| Crystal | Space group | System | Functional | Volume [Å³/atom] |
|---|---|---|---|---|
| CaTi2SnO6 | Pmm2 | - | r²SCAN | 13.2 |
| Ca2Mg3Ga | R-3m | - | r²SCAN | 25.7 |
| HgFeBr4 | P-42c | - | r²SCAN+U+rVV10 | 31.5 |
| chalcopyrite CdGeAs2 | - | under biaxial strain of -2.4% in the (100) plane | r²SCAN | 24.7 |
| BaGe7P12 | R-3 | under biaxial strain of -1% in the (0001) plane | r²SCAN | 21.5 |
| RhPt | P4/nmm | - | GGA-PBEsol | 14.3 |
| HfNiAl | P-62m | - | r²SCAN | 15.4 |
| Rb2CaMgSb2 | P21/m | - | PET-MAD-S 1.6 (machine-learned potential) | 37.3 |